Simulation summary

Mn3GeN (space group Pm-3m) by DFT-r2SCAN => imaginary dielectric function ε2 (interband only) at 0.5 eV 54, imaginary dielectric function ε2 (interband only) at 0.75 eV 29, imaginary dielectric function ε2 (interband only) at 1 eV 25, imaginary dielectric function ε2 (interband only) at 1.25 eV 25, imaginary dielectric function ε2 (interband only) at 1.5 eV 23, imaginary dielectric function ε2 (interband only) at 2 eV 19
spinel cadmium gallium oxide (space group Fd-3m), at 4 GPa by DFT-HSE06 => incompressibility 196 GPa
C18H16 (space group P21/c) by r2SCAN+rVV10 => C–H nearest-neighbor distance 1.08 Å, C–C nearest-neighbor distance 1.33 Å
MnSnF4 (space group C2) by r2SCAN+U+rVV10 => Curie transition temperature 21 K, MFA critical temperature Tc 38 K, Weiss temperature θW -41 K, bandwidth of spin-wave excitations 4.1 meV
Zn2SnSe4 (space group I-4) by DFT-r2SCAN (remark: doubtful) => static dielectric constant ε0 10.4
Ta4RhCu (space group Cmmm) by DFT-HSE06 => incompressibility 219 GPa
CsTl2ZnBr5 (space group I4/mcm) by r2SCAN+rVV10 => average QTAIM charge of Cs 0.84 e, average QTAIM charge of Tl 0.70 e, average QTAIM charge of Zn 1.01 e, average QTAIM charge of Br -0.65 e
Pd4Cu3NiP2 glass by DFT-r2SCAN (remark: a learned potential made the glass) => resistivity ρ at 300 K (Kubo-Greenwood) 157 μΩ cm
CaMg2I6 (space group C2/m) by r2SCAN+rVV10 shifted to the HSE06 gap => n(0) 2.02, high-frequency dielectric constant 4.06, index of refraction n for 589 nm light 2.08, birefringence Δn at long wavelengths 0.033, Δn at 589 nm 0.039, Abbe number (νd) 23
D019 MoIr3, Mo-site La (LaMo), 1 in 6 by DFT-r2SCAN => N(E) within ~0.4 eV of EF 0.563 states/eV per atom
rubidium nickel trichloride(21-30) surface (space group P63/mmc), terminated by Cl over Cl, Rb and Cl by r2SCAN+U => local magnetic moment of the topmost Ni atoms 1.67 μB
Ca3Te2Se (space group Immm), at 600 K by r2SCAN+rVV10 => lattice thermal conductivity κL of an individual 100 nm crystallite along the a axis 2.1 W/m-K, lattice thermal conductivity κL of an individual 100 nm crystallite along the b axis 2.6 W/m-K, c-axis κph within one 100 nm crystallite 1.9 W/m-K
Cu3TaSe3S (space group R3m), neutral vacant Cu site (VCu), Cu-rich by DFT-r2SCAN => energy of formation with atoms fixed at their unrelaxed positions 1.10 eV
AgTeF5 (space group Pnma) by r2SCAN+rVV10 shifted to the HSE06 gap => direct absorption onset at α = 1 μm⁻¹ 5.72 eV, computed onset energy in excess of the band gap Eg 0.37 eV, direct absorption onset at α = 10 μm⁻¹ 6.68 eV, direct optical absorption coefficient α at λ = 589 nm 0.00 per μm, limiting efficiency of a 0.5-micrometre-thick solar cell based on the direct absorption spectrum 0.0 %
Rb3CeAc2S6 (space group C2/m) by r2SCAN+rVV10 => me* 11.00 m0
La5Rh2Ag (space group I4/mcm) by DFT-r2SCAN => Drude plasma energy ħΩ_p 2.39 eV, rms Fermi velocity ⟨v_F²⟩^(1/2) 2.49 ×10⁵ m/s, product of resistivity and mean free path 23.8 ×10⁻¹⁶ Ω m², min. plasma freq. 2.27 eV, largest principal plasma frequency 2.45 eV, figure of merit ρλ along the optimal transport axis 22.8 ×10⁻¹⁶ Ω m²
Rh2PtSn (space group P4/mmm) by DFT-r2SCAN => average QTAIM charge of Rh -0.21 e, average QTAIM charge of Pt -0.61 e, average QTAIM charge of Sn 1.03 e
C8H7SbO2 (space group P21) by HSEsol => computed minimum direct band gap 3.258 eV
Cs2VF4 (space group I4/mmm), F-site S (S_F) (next to 1 V), 1 in 20 by DFT-r2SCAN (remark: not the ground state; doubtful: the run may have ended in a false, metastable or unconverged electronic or spin state) => average distance from the dopant site to its nearest neighbor 2.343 Å
CuAu-ordered InAlAs2 (space group P-4m2) by r2SCAN+rVV10 => incompressibility 69 GPa
CH2N4O (space group P41212) by r2SCAN+rVV10 => incompressibility 15 GPa
MnPdO4 (space group C2/m), at 600 K by r2SCAN+U+rVV10 => frequency at 50% cumulative lattice thermal conductivity 141 1/cm, frequency at 90% cumulative lattice thermal conductivity 278 1/cm
BaAl2Te4 (space group P4/nbm), holes by r2SCAN + SOC => thermopower at 900 K for a doping level of 1e+18 cm⁻³ 682 uV/K, thermopower at 900 K for a doping level of 1e+19 cm⁻³ 484 uV/K, thermopower at 900 K for a doping level of 1e+20 cm⁻³ 288 uV/K, thermopower at 900 K for a doping level of 1e+21 cm⁻³ 102 uV/K
YIr2Al3 (space group P6/mmm) by DFT-r2SCAN => λ at the reflectance dip 440 nm, dip reflectivity R_dip 34 %